Calculated properties

NbTiCP (P-6m2) by r²SCAN → P 3p-band center vs. E_F (occupied states) -3.75 eV
Gd2Co12P7 (P-6) by r²SCAN → P 3p-band center vs. E_F (occupied states) -5.42 eV
Ba4InBi4 (P42/nmc) by r2SCAN+rVV10 → Bi 6s-band center vs. E_F (occupied states) -9.79 eV, Bi 6p orbital occupancy per atom 4.4, Bi 6p-band center vs. E_F (occupied states) -1.01 eV
PuAu₂Br₆ (C2/c) by r2SCAN+rVV10 → Br 4p-band center vs. E_F (occupied states) -2.52 eV
IrNi₃La₂P₄ (P-4m2) by r²SCAN → Ir 5d-band center vs. E_F (occupied states) -3.52 eV, P 3p orbital occupancy per atom 3.6, P 3p-band center vs. E_F (occupied states) -4.61 eV
Bi₃Te₄ (Cmmm) by r2SCAN+rVV10 → Te 5p-band center vs. E_F (occupied states) -2.92 eV